DFT results

Crystal & Space group & System & Functional & Remark & Result \\
\hline
chalcopyrite AgInSe$_2$ & - & mobile holes (h⁺) & HSE06 + SOC & - & 900 K Seebeck coefficient when doped to 1e+18 carriers per cubic centimeter 614 μV/K; 900 K Seebeck coefficient when doped to 1e+19 carriers per cubic centimeter 467 μV/K; 900 K Seebeck coefficient when doped to 1e+20 carriers per cubic centimeter 281 μV/K; 900 K Seebeck coefficient when doped to 1e+21 carriers per cubic centimeter 131 μV/K \\
Ti$_3$CrRu$_4$ & P4/mmm & - & r2SCAN meta-GGA & - & net spin moment 0.00 μB/atom \\
FrRb$_2$Sb & Fm$\bar{3}$m & - & r²SCAN+rVV10 shifted to the HSE06 gap & - & static refractive index n(0) 2.67; electronic part of the relative permittivity (ε$_{el}$) 7.11; refractive index at 589 nm 3.36; direct optical absorption onset E$_{onset}$ at 1 μm⁻¹ 1.36 eV; computed energy difference ΔE (absorption onset minus band gap) 0.14 eV; direct optical absorption onset E$_{onset}$ at 10 μm⁻¹ 1.86 eV \\
Ra2CuWO6 & I4/mmm & - & HSE06 hybrid DFT & - & computed smallest valence-to-conduction band separation at the same k-point 3.50 eV; computed band gap with SOC 3.37 eV \\
Be$_2$Pb$_2$P$_3$Sb & C2 & lattice fixed to that of Be$_2$Sn$_2$P$_3$Sb & PET-OMat-S (machine-learned potential) & - & softest optical mode frequency at q = 0 (negative if unstable) 60.77 cm^-1 \\
triple perovskite Ba$_3$NiNb$_2$O$_9$ & - & (01$\bar{1}$2) slab, a half-occupied layer of O termination above Ba, from the bulk band edges & r²SCAN+U & - & E$_{vac}$ − E$_{CBM}$ 2.28 eV \\
La$_2$NiGa$_7$ & I4$_1$md & - & r2SCAN meta-GGA & - & nearest-neighbour Ni–Ga distance 2.34 Å; nearest-neighbour spacing d(Ga–Ga) 2.51 Å; nearest-neighbour La–Ga distance 3.20 Å \\
CdCN2 & R-3m & interstitial H & r²SCAN with HSE06 band edges & - & charge-state transition level (+/-) referenced to the VBM 2.03 eV; charge-state transition level (+/-) under the CBM 1.60 eV \\
Mg$_2$Te$_3$O$_8$ & C2/c & electrons in the conduction band & HSE06 + SOC & - & 300 K Seebeck coefficient when doped to 1e+18 carriers per cubic centimeter -656 μV/K; 300 K Seebeck coefficient when doped to 1e+19 carriers per cubic centimeter -459 μV/K; 300 K Seebeck coefficient when doped to 1e+20 carriers per cubic centimeter -273 μV/K; 300 K Seebeck coefficient when doped to 1e+21 carriers per cubic centimeter -112 μV/K \\
RuAl$_2$ & I4/mmm & under uniaxial strain of -2.25% in the [110] direction, other dimensions fixed & GAM & without LO-TO splitting & ω$_{max}$(Γ) 469 cm^-1 \\
Sr3InO & Pm-3m & - & r²SCAN+rVV10 & metallic, and in good metals electrons carry most of the heat & r²SCAN Wiedemann-Franz electronic thermal conductivity κ$_{el}$ at 300 K 11 W/mK; Pugh's ratio B/G 1.47; P-wave velocity V$_P$ 4.24 km s⁻¹; transverse elastic wave velocity v$_t$ 2.53 km s⁻¹; mean sound velocity v$_m$ 2.80 km s⁻¹; θ$_D$ 275 K; κ$_{ph}$,min 0.56 W/mK \\
Sc$_5$Nb & Cmmm & - & r2SCAN meta-GGA & - & average QTAIM atomic volume of Sc 18.6 Å³; average QTAIM atomic volume of Nb 46.8 Å³ \\
CoP$_2$ & P2$_1$/c & point defect V$_{\mathrm{P}}$, 4e position (0.34, 0.63, 0.13), grown under conditions most conducive to this defect & r²SCAN with HSE06 band edges & - & formation energy in the +2 charge state with the Fermi level at the valence band maximum 2.30 eV; formation energy in the +1 charge state with the Fermi level at the valence band maximum 2.09 eV; formation energy in the 0 charge state with the Fermi level at the valence band maximum 2.59 eV; formation energy in the -1 charge state with the Fermi level at the valence band maximum 3.15 eV \\
SiS$_2$(110) grown on AlAs(110) & - & - & r²SCAN+rVV10 with HSE06 band edges & - & valence-band edge of SiS$_2$ above that of AlAs -1.87 eV; conduction-band edge of SiS$_2$ above that of AlAs 0.0225 eV \\
SmFeB$_4$ & Pbam & - & r2SCAN meta-GGA & - & Drude plasma frequency 2.20 eV; √⟨v_F²⟩ 2.95 ×10⁵ m/s; ρλ 32.1 ×10⁻¹⁶ Ω m²; min. plasma freq. 1.92 eV; ħω_p (max) 2.61 eV; ρλ along the most favorable axis 21.3 ×10⁻¹⁶ Ω m² \\
Ca$_3$Mn$_2$O$_7$ & I4/mmm & - & r²SCAN+U & - & average QTAIM atomic volume of Ca 11.5 Å³; average QTAIM atomic volume of Mn 6.2 Å³; average QTAIM atomic volume of O 12.2 Å³ \\
CsSmZnTe3 & Cmcm & (010) surface, ending in Cs over 2 Te & r²SCAN+rVV10 & - & outward displacement of the outermost Cs atoms relative to the slab centre -0.36 Å \\
K$_2$ZnTe$_2$ & Ibam & - & HSE06 hybrid DFT & - & electronic part of the relative permittivity (ε$_{el}$) 4.44; real part of the refractive index 2.11; n$_{max}$ − n$_{min}$ 0.208; sub-gap reflectivity R 0.127; electronic polarizability volume 22.2 Å³ per formula unit \\
half-Heusler NbIrGe & - & - & DFT-LDA & doubtful & harmonic average of the effective mass of holes over crystal directions 0.667 m₀ \\
Ba$_2$AgAuAs$_2$ & P$\bar{6}$m2 & neutral point defect V$_{\mathrm{Ag}}$, 24-atom supercell & DFT-LDA & - & density of electronic states g(E) within roughly 0.4 eV on either side of the Fermi level 0.231 states/eV per atom \\
Cs$_2$SnSe$_3$ & C2/m & - & r²SCAN+rVV10 & - & lattice thermal conductivity along the a axis at 300 K from the Boltzmann transport equation with r2SCAN 0.26 W/mK; lattice contribution to the thermal conductivity along b at 300 K (Boltzmann transport, r2SCAN meta-GGA) 0.47 W/mK; lattice thermal conductivity along [001] at 300 K obtained by solving the BTE with r2SCAN force constants 0.26 W/mK; phonon mean free path at 50% cumulative lattice thermal conductivity at 300 K (BTE, r2SCAN) 3.2 nm; isotopically pure average lattice thermal conductivity at 300 K (r2SCAN, BTE) 0.36 W/mK; 4ph scattering rate Γ$_{4ph}$ normalised by the total rate for heat-carrying modes at 300 K (BTE with r2SCAN force constants) 31.5 % \\
Pb$_2$Sb$_2$S$_3$Po$_2$ & P$\bar{3}$m1 & - & rVV10 & - & elastic constant C$_{44}$ 24.35 GPa; Voigt-Reuss-Hill Poisson ratio ν$_{VRH}$ 0.280 \\
4H SiC(11$\bar{2}$0)/Lu$_2$O$_3$(100) interface & - & - & r²SCAN+rVV10 & - & W$_{sep}$ 1.86 J/m^2; d$_{min}$ (film–substrate) 1.63 Å; interface dipole (ID) 0.45 eV \\
PrPt & Cmcm & - & r2SCAN meta-GGA & - & shear modulus of elasticity 29.9 GPa; elastic modulus 81.4 GPa; Poisson coefficient 0.36; crystal density 11.3 g cm⁻³; K 96.5 GPa; universal anisotropy factor A$_U$ 0.34 \\
Sc4AsS2 & Cmcm & - & r2SCAN meta-GGA & - & shear modulus of elasticity 50 GPa; elastic modulus 129 GPa \\
CuAgGa$_2$ & R3m & - & r2SCAN meta-GGA & - & Cu-site V$_{zz}$ -0.76 ×10²¹ V/m²; EFG asymmetry parameter η at the Cu site 0.00; modulus of the copper nuclear quadrupole coupling e²Qq/h 4.03 MHz; highest pure quadrupole resonance frequency of copper 2.01 MHz; Ag-site V$_{zz}$ 1.49 ×10²¹ V/m²; EFG asymmetry parameter η at the Ag site 0.00 \\
CuHg$_2$BS$_4$ & I$\bar{4}$ & at 300 kelvin & r2SCAN meta-GGA & - & a-axis lattice thermal conductivity 0.94 W/mK; κ$_{ph}$ ∥ b 0.94 W/mK; κ$_{ph}$ ∥ c 0.59 W/mK \\
Sr$_3$Cu$_4$Zn$_7$ & C2/m & - & r2SCAN meta-GGA & - & unscreened Drude plasma frequency ħω_p 4.94 eV; smallest principal value of unscreened ħω_p 3.84 eV; lowest plasmon excitation energy 10.50 eV; Q$_{LSP}$ (−ε′/ε″) at 633 nm 0.83; solar-weighted absorptance of an optically thick sample 31 %; daylight transmittance of a 10 nm film 35 % \\
YCu$_2$ScTe$_4$ & P3m1 & - & r²SCAN+rVV10 & - & computed band gap 0.53 eV \\
YNb2Pd9 & P4/mmm & - & r2SCAN meta-GGA & - & net spin moment 0.10 μB/atom \\
CoCu$_2$S$_4$Si & No. 31 & - & r2SCAN meta-GGA & - & Cu-site V$_{zz}$ -1.79 ×10²¹ V/m²; EFG asymmetry parameter η at the Cu site 0.57; modulus of the copper nuclear quadrupole coupling e²Qq/h 9.52 MHz; highest pure quadrupole resonance frequency of copper 5.01 MHz; Co-site V$_{zz}$ 2.62 ×10²¹ V/m²; EFG asymmetry parameter η at the Co site 0.35 \\
YFe$_4$Al$_8$ & I4/mmm & (110) slab, a half-occupied layer of Fe termination above 2 Al & r2SCAN meta-GGA & - & work function φ 4.23 eV \\